First-principles data

## AlInAg2Te4 [No. 82], Al_In, optimal growth conditions for forming the defect
r2SCAN+rVV10 with HSE06 band edges results
energy of defect formation with the Fermi level at the gap centre: 0.05 eV

## InRaO3 [No. 221]
r2SCAN results
mass per unit volume: 8.25 g/cm3
ΔE vs. competing phases: 119 meV/atom
crystal binding energy relative to isolated atoms: 4.43 eV per atom
DOS at the Fermi level: 0.71 per eV per atom